Calculated properties

1. AlZrB₄ [P6/mmm, no. 191]: r2SCAN reflectivity at 450 nm 40 %, reflectivity at 550 nm 42 %, reflectivity at 633 nm 47 %, reflectivity at 650 nm 48 %
2. SnCdGeAsP [P1, no. 1]: r2SCAN reflectivity at 450 nm 45 %, reflectivity at 550 nm 45 %, reflectivity at 633 nm 46 %, reflectivity at 650 nm 46 %
3. AsTe [P-3m1, no. 164]: r2SCAN+rVV10 reflectivity at 450 nm 81 %, reflectivity at 550 nm 79 %, reflectivity at 633 nm 76 %, reflectivity at 650 nm 76 %
4. Cu₃Pt [I4/mmm, no. 139]: r2SCAN reflectivity at 450 nm 56 %, reflectivity at 550 nm 62 %, reflectivity at 633 nm 64 %, reflectivity at 650 nm 65 %